Computed values

| Compound | Space group | Theory | Field gradient Vzz (Mo) [×10²¹ V/m²] | Field gradient's asymmetry (Mo) | Quadrupole coupling size (Mo) [MHz] | Highest NQR line (Mo) [MHz] |
|---|---|---|---|---|---|---|
| MoFeCa2O6 | C2/m, No. 12 | r2SCAN+U | 3.04 | 0.85 | 1.62 | 0.438 |